Computed values

Task: estimate the HSE result for InAs (P-6m2, hexagonal).
Answer: cell volume V (2 atoms) 44.48 Å³

Task: estimate the SevenNet-l3i5 (machine-learned potential) result for CuFeV₂O₇ (C2, monoclinic).
Answer: unit cell volume (Z = 2) 271.3 Å³ and volume per atom 12.33 Å³